Computed values

monoclinic benzene (C6H6) / HSE06+D3 / cell volume V (Z = 2): 229.0 Å³
ordered Mg0.25Hg0.25Zn0.5S (#8) / MACE-MPA-0 (machine-learned potential) / cell volume V: 361.6 Å³ / number of atoms in the cell: 16
ordered MgS0.5Te0.5 (#166) / DFT-r2SCAN / cell volume V (hexagonal axes, 24 atoms): 523.6 Å³ / volume per atom: 21.82 Å³
Al3Ga3As4Bi2 (#8) / DFT-PBE / cell volume V: 636.6 Å³ / number of formula units Z: 2